Calculated properties

6H-perovskite Ba3ZnOs2O9
functional: r²SCAN
distance between the nearest osmium and oxygen atoms: 1.92 angstrom
distance between the nearest zinc and oxygen atoms: 2.11 angstrom
distance between the nearest barium and oxygen atoms: 2.89 angstrom

Ag2SiSe2Te [Cmc21]
functional: r²SCAN
wavenumber of the lowest-lying optical phonon at the Brillouin zone centre (negative if imaginary): 24.57 1/cm